| formula | symmetry | case | theory | remark | result |
|---|---|---|---|---|---|
| tetragonal In1 Lu2 Pd2 | P4/mbm | - | DFT-r2SCAN | - | modulus of the palladium nuclear quadrupole coupling e²Qq/h 189 MHz; maximum palladium nuclear quadrupole resonance (NQR) frequency 56.5 MHz; electric field gradient V$_{zz}$ at In 10.3 ×10²¹ V/m²; In-site field-gradient asymmetry parameter 0.00; modulus of the indium nuclear quadrupole coupling e²Qq/h 193 MHz; maximum indium nuclear quadrupole resonance (NQR) frequency 32.1 MHz |
| monoclinic La2 Mo1 O8 Si1 | P2$_{1}$/c | for T = 600 K | DFT-r2SCAN | - | frequency below which phonons contribute 50% of κ$_{L}$ in 100 nm grains 56 1/cm; frequency below which phonons contribute 90% of κ$_{L}$ in 100 nm grains 384 1/cm |
| triclinic C$_{13}$H$_{13}$BrF$_{3}$NO$_{5}$ | P$\bar{1}$ | - | DFT-HSE06 | - | calculated energy band gap 4.62 eV |
| HfZrO4 | Pc | Al on Zr's site next to Y on Zr's site, an ordered alloy | PBE0 | the host may rearrange around Al_Zr–Y_Zr(+1); the host may rearrange around Al_Zr(+1) | binding energy E$_{b}$ ($\mathrm{Al_{Zr}}^{+}$ + $\mathrm{Y_{Zr}}^{0}$ ⇌ ($\mathrm{Al_{Zr}}$-$\mathrm{Y_{Zr}}$)$^{+}$, positive = bound) 1.27 eV |
| monoclinic Cu2 S1 Te2 | C2/m | - | r²SCAN+SOC | - | density of states N(E) averaged over approximately E$_{F}$ ± 0.2 eV 0.429 states/eV per atom |
| trigonal Nb1 Re1 Se1 Te3 | P3m1 | - | DFT (LDA) | - | density of states N(E) averaged over approximately E$_{F}$ ± 0.2 eV 0.795 states/eV per atom |
| monoclinic Bi4 Ho1 Pa1 Sr2 | P2/m | - | r²SCAN+rVV10 | - | ΔH$_{f}$ -0.90 eV atom⁻¹ |
| monoclinic ordered TiPtSn$_{0.5}$Si$_{0.5}$ | Pm | vacant Ti site ($\mathrm{Va_{Ti}}$), 1b site (0.63, 0.5, 0.88), under growth conditions most favorable to the defect | r²SCAN with HSE06 band edges | - | formation energy at the VBM for charge state +2 1.87 eV; formation energy at the VBM for charge state +1 2.15 eV; formation energy at the VBM for charge state 0 2.52 eV; formation energy at the VBM for charge state -1 2.98 eV; formation energy at the VBM for charge state -2 3.51 eV; formation energy at the VBM for charge state -3 4.18 eV |
| orthorhombic Al1 Ti2 V1 | Cmcm | - | DFT-r2SCAN | - | modulus of the vanadium nuclear quadrupole coupling e²Qq/h 0.259 MHz; maximum vanadium nuclear quadrupole resonance (NQR) frequency 0.054 MHz; electric field gradient V$_{zz}$ at Al 0.16 ×10²¹ V/m²; Al-site field-gradient asymmetry parameter 0.27; modulus of the aluminum nuclear quadrupole coupling e²Qq/h 0.550 MHz; maximum aluminum nuclear quadrupole resonance (NQR) frequency 0.163 MHz |
| hexagonal In3 La3 Pd2 | P$\bar{6}$2m | - | DFT-r2SCAN | - | electric field gradient V$_{zz}$ at La -3.06 ×10²¹ V/m²; La-site field-gradient asymmetry parameter 0.61; modulus of the lanthanum nuclear quadrupole coupling e²Qq/h 15.2 MHz; maximum lanthanum nuclear quadrupole resonance (NQR) frequency 3.14 MHz; electric field gradient V$_{zz}$ at Pd 12.7 ×10²¹ V/m²; Pd-site field-gradient asymmetry parameter 0.00 |
| MoGaO4 | I41md | neutral H interstitial, 36-atom cell | DFT-HSE06 | - | calculated electronic gap between occupied and empty levels 0.993 eV; total spin magnetic moment of the cell 7 μ_B; maximum atom-resolved spin moment 1.121 μ_B |
| monoclinic Br2 Cl4 Cs1 Li1 Sn1 | C2 | - | DFT-HSE06 | - | ΔH$_{f}$ -1.45 eV atom⁻¹ |
| CaTi8S16 | P-3m1 | - | r²SCAN+rVV10 | - | electronic DOS at the Fermi energy 0.43 per eV per atom |
| monoclinic Ag2 S1 Se2 Zr1 | C2/m | - | DFT-r2SCAN | - | electric field gradient V$_{zz}$ at Zr 4.54 ×10²¹ V/m²; Zr-site field-gradient asymmetry parameter 0.66; modulus of the zirconium nuclear quadrupole coupling e²Qq/h 19.3 MHz; maximum zirconium nuclear quadrupole resonance (NQR) frequency 5.41 MHz; electric field gradient V$_{zz}$ at S 4.71 ×10²¹ V/m²; S-site field-gradient asymmetry parameter 0.21 |
| orthorhombic ordered Mg$_{0.25}$Cd$_{0.75}$Te | Amm2 | antisite Cd on the Te sublattice ($\mathrm{Cd_{Te}}$), Wyck. 4d, x/a = 0, y/b = 0.25, z/c = 0.88 | r²SCAN+rVV10 with HSE06 band edges | further charges may be stable | ZPL position for electron capture by a center of charge +1 0.98 eV; reorganisation energy λ for electron capture by a centre of charge +1 0.85 eV; mean phonon energy E$_{ph}$ for capture of an electron by the +1 charge state 8 meV; Huang–Rhys factor S (lower bound, electron capture, q = +1) 111.5; classical nonradiative multiphonon (NMP) barrier for electron capture in charge state +1 0.00 eV |
| monoclinic Fe1 Hf1 Li4 O6 | C2 | - | r²SCAN+U shifted to the HSE06 gap | - | refractive index extrapolated to infinite wavelength 2.18; ε$_{inf}$ 4.77; n at 589 nm 1.83; Δn (long-wavelength limit) 0.206; birefringence (λ = 589 nm) 1.387; photon energy at which the direct absorption coefficient reaches 1 μm⁻¹ 1.86 eV |
| orthorhombic C1 Ge3 Si2 Sn2 | Cmm2 | - | DFT-HSE06 | - | density of states N(E) averaged over approximately E$_{F}$ ± 0.4 eV 0.078 states/eV per atom |
| triclinic Ag1 Ca1 F5 | P$\bar{1}$ | - | DFT-r2SCAN | - | electric field gradient V$_{zz}$ at Ca -5.21 ×10²¹ V/m²; Ca-site field-gradient asymmetry parameter 0.24; modulus of the calcium nuclear quadrupole coupling e²Qq/h 5.14 MHz; maximum calcium nuclear quadrupole resonance (NQR) frequency 1.09 MHz |
| MoS$_{2}$ monolayer supported on graphite | - | - | r²SCAN+rVV10 with HSE06 band edges | this method failed a lab check: a barrier's change between two contacts, against spectra | n-type Schottky barrier 0.356 eV; p-type Schottky barrier 1.72 eV |
| rutile MgF$_{2}$ | - | p-type carriers | HSE06 + spin-orbit coupling | - | maximum PF/τ at 300 K 6.7 ×10¹⁰ W/(m K² s); maximum PF/τ at 600 K 19 ×10¹⁰ W/(m K² s); maximum PF/τ at 900 K 33 ×10¹⁰ W/(m K² s) |
| monoclinic Cu2 Pd8 Ti1 | C2/m | - | DFT-r2SCAN | - | bulk resistivity times mean free path along the axis where the product is largest 21.9 ×10⁻¹⁶ Ω m² |
| Fd-3m TiW(100) [bcc (100)] on P4/mbm KAlF4(001) | - | - | r²SCAN+rVV10 with HSE06 band edges | this method failed a lab check: a barrier's change between two metals on one substrate | n-type Schottky barrier 4.50 eV; p-type Schottky barrier 5.20 eV |
| triclinic C$_{26}$H$_{22}$N$_{4}$O$_{2}$ | P$\bar{1}$ | - | r²SCAN+rVV10 | - | calculated direct band gap 2.00 eV |
| tetragonal As6 Hf4 Pb1 Sn1 | I$\bar{4}$2m | biaxial ε$_{∥}$ = +1.6%, (100) plane | DFT-PBEsol | doubtful | density of states N(E) averaged over approximately E$_{F}$ ± 0.4 eV 0.408 states/eV per atom; energy relative to the unstrained structure 8.308 meV atom⁻¹ |